| crystal | space group | case | functional | result | lab value |
|---|---|---|---|---|---|
| defect-spinel Al2S3 | - | - | DFT-r2SCAN | energy above the hull (EAH) 0.0 meV/atom; cohesive energy 4.45 eV/atom; ρ 2.68 g/cm³ | Al2S3 (P61): cohesive energy = 4.59 eV per atom (heats of formation); Al2S3 (wurtzite): density = 2550 kg/m³ |
| Y3AgAu2In3 | P-62m | - | DFT-r2SCAN | calculated band gap with SOC 0.00 eV | - |
| KRhF6 | R-3 | at 20 GPa | DFT-r2SCAN | lowest Γ-point phonon frequency excluding acoustic modes (imaginary reported as negative) -222.6 cm⁻¹ | - |
| NbV6Mo3 | P21/m | - | DFT-r2SCAN | Nb 4d orbital occupancy per atom 4.5; barycentre of the filled part of the Nb 4d band referenced to the Fermi energy -1.86 eV; V 3d orbital occupancy per atom 3.9; barycentre of the filled part of the V 3d band referenced to the Fermi energy -1.50 eV; Mo 4d orbital occupancy per atom 5.4; barycentre of the filled part of the Mo 4d band referenced to the Fermi energy -2.16 eV | - |
| CsAgTcCl6 | P-31c | - | r2SCAN+rVV10 | electron effective mass in the ab plane 7.5 m_e | - |
| MgCoMnF6 | P-31c | - | r2SCAN+U | Co 3d orbital occupancy per atom 7.1; occupied Co 3d band centre relative to the VBM -2.52 eV; Mn 3d orbital occupancy per atom 5.1; occupied Mn 3d band centre relative to the VBM -1.67 eV; F 2p orbital occupancy per atom 5.8; occupied F 2p band centre relative to the VBM -4.36 eV | - |
| NiCu2Zn2 | Cmmm | - | DFT-r2SCAN | imaginary part of the interband dielectric function at 3 eV 11; imaginary part of the interband dielectric function at 5 eV 6.6 | - |
| RbTlSe3 | Cmc2_1 | - | r2SCAN+rVV10 | occupied Se 4p band centre relative to the VBM -2.52 eV | - |